First-principles data

Q: What does r2SCAN give for Fe2Sr2Si2C [C2/m] (remark: metallic, and in good metals electrons carry most of the heat)?
A: The Pugh's ductility index (B/G) is 1.24, the compressional wave velocity is 4.96 km s⁻¹, the transverse sound velocity is 3.09 km s⁻¹, the mean acoustic wave velocity is 3.41 km s⁻¹, the TD is 382 K and the minimum lattice thermal conductivity is 0.88 W m-1 K-1.

Task: estimate the r2SCAN result for HgK2O2 [I4/mmm].
Answer: Pugh's ductility index (B/G) 2.15, compressional wave velocity 3.36 km s⁻¹, transverse sound velocity 1.80 km s⁻¹, mean acoustic wave velocity 2.01 km s⁻¹, TD 216 K and minimum lattice thermal conductivity 0.50 W m-1 K-1

Q: What does r2SCAN give for NbMgN2 [I41/amd] (remark: metallic, and in good metals electrons carry most of the heat)?
A: The Pugh's ductility index (B/G) is 1.37, the compressional wave velocity is 9.14 km s⁻¹, the transverse sound velocity is 5.56 km s⁻¹, the mean acoustic wave velocity is 6.14 km s⁻¹, the TD is 842 K and the minimum lattice thermal conductivity is 2.4 W m-1 K-1.

Task: estimate the r2SCAN result for Ir2Ta3Ti3 [R32] (remark: metallic, and in good metals electrons carry most of the heat).
Answer: Pugh's ductility index (B/G) 2.35, compressional wave velocity 5.01 km s⁻¹, transverse sound velocity 2.61 km s⁻¹, mean acoustic wave velocity 2.92 km s⁻¹, TD 344 K and minimum lattice thermal conductivity 0.89 W m-1 K-1

Task: estimate the r2SCAN+rVV10 result for C7H10N2O5 [P21].
Answer: Pugh's ductility index (B/G) 1.99, compressional wave velocity 4.76 km s⁻¹, transverse sound velocity 2.61 km s⁻¹, mean acoustic wave velocity 2.91 km s⁻¹, TD 432 K and minimum lattice thermal conductivity 1.4 W m-1 K-1

Q: What does r2SCAN give for AgF2 [Cmce]?
A: The Pugh's ductility index (B/G) is 2.66, the compressional wave velocity is 3.72 km s⁻¹, the transverse sound velocity is 1.86 km s⁻¹, the mean acoustic wave velocity is 2.09 km s⁻¹, the TD is 259 K and the minimum lattice thermal conductivity is 0.72 W m-1 K-1.

Task: estimate the r2SCAN+rVV10 result for In2Na2GeSe6 [Cc].
Answer: Pugh's ductility index (B/G) 2.43, compressional wave velocity 2.82 km s⁻¹, transverse sound velocity 1.45 km s⁻¹, mean acoustic wave velocity 1.63 km s⁻¹, TD 159 K and minimum lattice thermal conductivity 0.34 W m-1 K-1

Task: estimate the r2SCAN result for Zn3CaF8 [Cm].
Answer: Pugh's ductility index (B/G) 2.88, compressional wave velocity 5.35 km s⁻¹, transverse sound velocity 2.61 km s⁻¹, mean acoustic wave velocity 2.93 km s⁻¹, TD 370 K and minimum lattice thermal conductivity 1.1 W m-1 K-1

Task: estimate the r2SCAN result for Nb6TaZr [Amm2] (remark: metallic, and in good metals electrons carry most of the heat).
Answer: Pugh's ductility index (B/G) 5.86, compressional wave velocity 4.62 km s⁻¹, transverse sound velocity 1.72 km s⁻¹, mean acoustic wave velocity 1.96 km s⁻¹, TD 220 K and minimum lattice thermal conductivity 0.64 W m-1 K-1

Task: estimate the r2SCAN result for Sc4CNS2 [P2/m] (remark: metallic, and in good metals electrons carry most of the heat).
Answer: Pugh's ductility index (B/G) 1.37, compressional wave velocity 8.53 km s⁻¹, transverse sound velocity 5.19 km s⁻¹, mean acoustic wave velocity 5.73 km s⁻¹, TD 696 K and minimum lattice thermal conductivity 1.8 W m-1 K-1

Q: What does r2SCAN give for AlPtLa [P-62m] (remark: metallic, and in good metals electrons carry most of the heat)?
A: The Pugh's ductility index (B/G) is 2.77, the compressional wave velocity is 3.93 km s⁻¹, the transverse sound velocity is 1.94 km s⁻¹, the mean acoustic wave velocity is 2.18 km s⁻¹, the TD is 232 K and the minimum lattice thermal conductivity is 0.56 W m-1 K-1.

Task: estimate the r2SCAN+rVV10 result for Y6Se5 [C2/m] (remark: metallic, and in good metals electrons carry most of the heat).
Answer: Pugh's ductility index (B/G) 2.16, compressional wave velocity 4.75 km s⁻¹, transverse sound velocity 2.54 km s⁻¹, mean acoustic wave velocity 2.84 km s⁻¹, TD 289 K and minimum lattice thermal conductivity 0.64 W m-1 K-1